Calculated properties

| Formula | Symmetry | Functional | Tc (anisotropic Eliashberg, r2SCAN) [K] |
|---|---|---|---|
| Ni₃PtSi₄ | No. 11 | anisotropic Eliashberg theory in r²SCAN | 0.0 |